DFT-HSE06 predicts that a neutral Te vacancy in Be9Zn3As4Te6 (C222) has a total magnetic moment change ΔM upon vacancy formation of 0.00 Bohr magnetons.
DFT-r2SCAN predicts that NaY3SiS7 (P63) has an energy above hull (E_hull) of 60 meV per atom, a cohesive energy (E_coh) of 5.09 eV atom⁻¹ and a density of 3.66 g/cc. Experiment gives NaY3SiS7 (P63) a density of 3.821 g/cm³ (hexagonal, single crystal, calculated from cell, X-ray).
rVV10 gives a sheet of PbMn2I6 (C2/m) (2-layer) a cleavage energy of 0.3 J/m².
SOGGA predicts that ordered In0.75Ga0.25P0.25Sb0.75 (Pm) (remark: without LO-TO splitting) has a maximum zone-center phonon frequency (no LO-TO splitting) of 289 cm-1.